| Crystal | Space group | System | Functional | Result |
|---|---|---|---|---|
| xenotime YPO4 | I41/amd | interstitial Y | DFT-HSE06 | (+3/+1) level relative to the valence band maximum 4.06 eV; (+3/+1) level's depth below the conduction band minimum 3.76 eV; (+1/-1) level relative to the valence band maximum 5.33 eV; (+1/-1) level's depth below the conduction band minimum 2.50 eV; (-1/-3) level relative to the valence band maximum 6.38 eV |
| Mg3In2S6 | R3 | conduction-band electrons | HSE06+SOC | maximum S²σ/τ at 300 K 2.1 ×10¹⁰ W/(m K² s); maximum S²σ/τ at 600 K 5.8 ×10¹⁰ W/(m K² s); maximum S²σ/τ at 900 K 10 ×10¹⁰ W/(m K² s) |
| Y2MgCo2 | Cmmm | - | DFT-r2SCAN | average Bader volume of Y 18.3 Å^3; average Bader volume of Mg 23.1 Å^3; average Bader volume of Co 24.5 Å^3 |
| Tl2UCl4F2 | C2/m | - | r²SCAN+rVV10 | me* (DOS) 25 m_e; 300 K effective density of conduction-band states NC 3.2e+21 cm⁻³; separation between the lowest conduction band and the next one of the same spin 0.00 eV; valence band DOS mass 22 m_e; effective valence band density of states (300 K) 2.6e+21 cm⁻³; separation of the two highest valence bands in the VBM spin channel 0.00 eV |
| LaPdIn2 | Cmcm | - | DFT-r2SCAN | superconducting gap parameter Δ 0.45 meV; relative variation of the superconducting energy gap Δ 30 %; London penetration length 80 nm; coherence length 91 nm; γ (with electron-phonon mass enhancement) 14 mJ/(K² mol of formula units); electronic density of states N(EF) for both spin directions 0.85 per eV per atom |
| K3Li3MgBr8 | R-3m | - | r²SCAN+rVV10 | E_hull 39 meV per atom; cohesion energy 3.22 eV atom⁻¹; ρ_calc 3.19 g/cm3 |
| Li2SnS3 | C2/c | holes | r²SCAN+SOC | Seebeck coefficient α for a doping density of 1e+18/cm³ at 600 K 772 μV/K; Seebeck coefficient α for a doping density of 1e+19/cm³ at 600 K 574 μV/K; Seebeck coefficient α for a doping density of 1e+20/cm³ at 600 K 376 μV/K; Seebeck coefficient α for a doping density of 1e+21/cm³ at 600 K 183 μV/K |
| AgTaTeO6 | P-31c | at 300 K | DFT-r2SCAN | 50% thermal conductivity accumulation frequency at 100 nm grain size 62 cm-1; 90% thermal conductivity accumulation frequency at 100 nm grain size 255 cm-1 |